{"formula": "orthorhombic Ta6Cr5Ru intermetallic", "sg": "Immm", "xc": "DFT (r2SCAN)", "mean Ta Bader volume [Å^3]": 15.7, "mean Cr Bader volume [Å^3]": 13.2, "mean Ru Bader volume [Å^3]": 19.2}
{"formula": "triclinic C16H24CaN6O10S4", "sg": "P-1", "xc": "r2SCAN+rVV10 shifted to the HSE06 gap", "refractive index at 589 nm in a direction 15° from the a axis": 1.59, "index of refraction at 589 nm for light polarized 9° from the c-axis": 1.84, "refractive index at 589 nm in a direction 33° from the b axis": 2.24}
{"formula": "As (0001)/monolayer HfS2 junction", "xc": "r2SCAN+rVV10", "work of separation without relaxation [J/m2]": 0.256, "equilibrium interlayer distance deq [Å]": 3.29, "contact work function [eV]": 4.45, "vacuum level (VL) shift due to the added sheet [eV]": 0.656}
{"formula": "monoclinic Bi3ScS6 (bismuth scandium sulfide)", "sg": "P21/m", "xc": "HSE06+SOC", "S (undoped, highest-σ direction, 600 K) [μV K⁻¹]": -587, "S (undoped, highest-σ direction, 900 K) [μV K⁻¹]": -429, "Seebeck coefficient α without doping (second most conductive axis, T = 900 K) [μV K⁻¹]": 48, "S (undoped, third-best conducting axis, 600 K) [μV K⁻¹]": 93, "S (undoped, third-best conducting axis, 900 K) [μV K⁻¹]": 77}